DFT results

According to r2SCAN + spin-orbit coupling, IrBiP (P21/c) (remark: The undoped crystal's own electrons and holes change the coefficient by 10 μV/K or more up to 10¹⁸ per cm³ at 300 K, up to 10¹⁹ at 600 K and up to 10²⁰ at 900 K, and the second set's often at heavier doping and lower temperature too. Those values, of which some even have their sign reversed, hang on the gap, and on giving electrons and holes the same relaxation time. r2SCAN usually makes a gap too narrow. HSE06 gives these bands a gap of 0.44 eV) has a undoped conductivity over relaxation time (third, 300 K) of 0.019 ×10¹⁸ per Ω m s, a undoped conductivity over relaxation time (third, 600 K) of 0.57 ×10¹⁸ per Ω m s and a undoped conductivity over relaxation time (third, 900 K) of 2.3 ×10¹⁸ per Ω m s. According to PBE0, Cu1 Ga2 Li4 S8 Sb1 (P-42m) has a formation energy of -0.9 eV per atom. According to r2SCAN, Fe15 Rh1 (Pm-3m) has a unscreened plasma energy of free electrons of 5.60 eV, a lowest plasmon of 9.02 eV, a plasmonic quality −ε1/ε2 at 633 nm of 0.04, a sunlight absorbed by an opaque piece of 39 %, a daylight through a 10 nm film of 24 % and a mean interband ε2 from 800 to 2500 nm of 22. At the HSE06 level, CuInSiS4 (I-4) shows a calculated least direct gap of 2.80 eV. According to r2SCAN, Ba2CmReO6 (Fm-3m) has a unscreened plasma energy of free electrons of 1.88 eV, a lowest plasmon of 0.85 eV, a width of clear window above plasmon of 0.90 eV, a sunlight absorbed by an opaque piece of 81 %, a daylight through a 10 nm film of 83 % and a mean interband ε2 from 800 to 2500 nm of 0.06. At the r2SCAN level, Ga1 Rh1 Ru1 Zr1 (F-43m) shows an electrons per atom (filled shells, Ga 4s) of 1.1, a band centre from the Fermi level (filled shells, Ga 4s) of -7.44 eV, an electrons per atom (filled shells, Ga 4p) of 2.2 and a band centre from the Fermi level (filled shells, Ga 4p) of -3.76 eV. According to LDA, Mo1 S3 Sn1 Te1 (P3m1) (at 4 GPa) has a volume of 19 Å³ per atom. According to BLYP, fluorite-type SrCl2 has a TO phonon at Γ of 116 cm⁻¹. In experiments on SrCl2 (Fm-3m), the zone-centre TO phonon is 147 cm⁻¹ (fluorite).